First-principles data

triclinic MoCuF6 (space group P-1, no. 2) by harmonic phonons (r2SCAN+U, with PBEsol+U's Born charges) → average phonon frequency (r2SCAN+U) 284 cm-1, phonon ω_max (r2SCAN+U) 638 cm-1, zero-point energy (r2SCAN+U) 52.8 meV/atom, phonon heat capacity at 298 K in the harmonic approximation (r2SCAN+U) 166.4 J/(mol K)
rhombohedral MnHgF6 (space group R-3, no. 148) by harmonic phonons (r2SCAN+U, with PBE+U's Born charges) → average phonon frequency (r2SCAN+U) 286 cm-1, phonon ω_max (r2SCAN+U) 699 cm-1, zero-point energy (r2SCAN+U) 53.2 meV/atom, phonon heat capacity at 298 K in the harmonic approximation (r2SCAN+U) 164.8 J/(mol K)
trigonal NiAs2O6 (space group P-31m, no. 162) by harmonic phonons (r2SCAN+U, with PBE+U's Born charges) → average phonon frequency (r2SCAN+U) 450 cm-1, phonon ω_max (r2SCAN+U) 788 cm-1, zero-point energy (r2SCAN+U) 83.7 meV/atom, phonon heat capacity at 298 K in the harmonic approximation (r2SCAN+U) 151.2 J/(mol K)